PET-OMat-S (machine-learned potential) predicts that B$_{2}$NP (P$\bar{4}$m2) has an enthalpy of formation of -0.39 eV per atom.
r²SCAN+rVV10 predicts that a neutral Sb vacancy in Sb4Se3S3 (Pmc21) (site 2b at 0.5 0.42 0.94, Sb-rich) has an energy of formation of 2.29 eV.